Calculations on SrYNO (P4/mmm, No. 123) with BLYP yield a volume of the unit cell of 66.91 Å³ and a number of atoms in the cell of 4. Calculations on B4AlNP4 (R3m, No. 160) with PBEsol yield a cell volume V (hexagonal axes, 30 atoms) of 345.7 Å³. Calculations on MgV3O4 (C2/m, No. 12) with r2SCAN yield a cell volume (16 atoms) of 155.2 Å³. With r2SCAN, we obtain for PdTh2N2 (I4/mmm, No. 139) a unit cell volume (10 atoms) of 202.9 Å³. With PET-OMAD-S (machine-learned potential), we obtain for Mo6PbSn (Pm-3, No. 200) a volume of the conventional unit cell (8 atoms) of 132.0 Å³ and a volume per atom of 16.50 Å³. With vdW-DF-C09, we obtain for CuSn2 (Fm-3m) a volume of the unit cell (Z = 4) of 268.3 Å³ and a volume per atom of 22.36 Å³. Calculations on CdGeTeO6 (P-31m, No. 162) with r2SCAN yield a cell volume V of 228.2 Å³ and a number of formula units Z of 2. Calculations on KInSn (F-43m, No. 216) with PBE+D3(BJ) yield a volume of the conventional unit cell (12 atoms) of 395.3 Å³. With PET-OMat-S (machine-learned potential), we obtain for NaHg2AlS4 (I-42m, No. 121) a cell volume of 400.7 Å³ and a number of atoms in the cell of 16. Calculations on Fr2CaH4 (I4/mmm, No. 139) with r2SCAN yield a volume of the conventional unit cell (Z = 2) of 339.4 Å³. With r2SCAN, we obtain for Bi12WO20 (I23, No. 197) a unit cell volume (Z = 2) of 1127 Å³. With r2SCAN-L, we obtain for KTlZn2Bi2 (P-3m1, No. 164) a volume of the unit cell of 195.7 Å³, a number of atoms in the cell of 6 and a volume per atom of 32.62 Å³. With r2SCAN+rVV10, we obtain for CdGeP2S6 (Pc) a volume of the conventional unit cell (Z = 2) of 421.8 Å³. Calculations on CsGdTe2 (R-3m, No. 166) with r2SCAN+rVV10 yield a cell volume V (hexagonal axes, 12 atoms) of 474.5 Å³. With r2SCAN+rVV10, we obtain for Hf4In2C3Sb2 (P-3m1, No. 164) a cell volume V (11 atoms) of 204.4 Å³ and a volume per atom of 18.58 Å³. With optB86b-vdW, we obtain for Ra2N (R-3m, No. 166) a cell volume (hexagonal axes) of 333.4 Å³, a number of atoms in the cell of 9 and a volume per atom of 37.04 Å³. Calculations on ZrPbSi3Ge5 (P1) with PET-OMat-S (machine-learned potential) yield a unit cell volume (Z = 1) of 223.7 Å³ and a volume per atom of 22.37 Å³. With PBEsol, we obtain for TiCoCuIr (F-43m, No. 216) a unit cell volume of 204.4 Å³ and a number of formula units Z of 4. With r2SCAN, we obtain for LaTeF (P63/mmc, No. 194) a cell volume V of 146.0 Å³, a number of atoms in the cell of 6 and a volume per atom of 24.34 Å³. With r2SCAN+rVV10, we obtain for urea (CH4ON2) a volume of the unit cell of 139.0 Å³ and a number of formula units Z of 2. Calculations on Sr3Au2Fe2O5Se2 (I4/mmm, No. 139) with r2SCAN yield a volume of the unit cell (28 atoms) of 453.6 Å³ and a volume per atom of 16.20 Å³. Calculations on Cu2AlIn5P4S4 (I-42m, No. 121) with r2SCAN yield a unit-cell volume (32 atoms) of 727.3 Å³ and a volume per atom of 22.73 Å³. With PBEsol, we obtain for SrMgAgAl2 (Imm2, No. 44) a volume of the conventional unit cell of 228.2 Å³ and a number of formula units Z of 2. Calculations on ZrTiO4 (Pmc21, No. 26) with PBEsol yield a unit cell volume (12 atoms) of 220.8 Å³. Calculations on Sr3PbS4 (Pmmm) with r2SCAN yield a volume of the unit cell of 219.3 Å³ and a number of formula units Z of 1. Calculations on Ti6RuTeSe (P-62c, No. 190) with r2SCAN+SOC yield a unit cell volume of 305.5 Å³ and a number of formula units Z of 2. With r2SCAN, we obtain for Sr2RuH6 (Fm-3m, No. 225) a volume of the conventional unit cell of 437.4 Å³, a number of formula units Z of 4 and a volume per atom of 12.15 Å³. With PBEsol, we obtain for TiCuB (Cmcm, No. 63) a cell volume V (12 atoms) of 127.4 Å³. With r2SCAN, we obtain for cubic RbCdF3 (Pm-3m) a volume of the unit cell of 86.10 Å³ and a number of atoms in the cell of 5. With vdW-DF-cx, we obtain for CdIn2S4 (I-4, No. 82) a unit cell volume (Z = 2) of 350.1 Å³. Calculations on Cd4Te3Se (P-43m) with PBE yield a unit-cell volume of 276.6 Å³ and a number of formula units Z of 1. With HSE06, we obtain for TaAg3 (Fm-3m, No. 225) a cell volume V (Z = 4) of 274.6 Å³.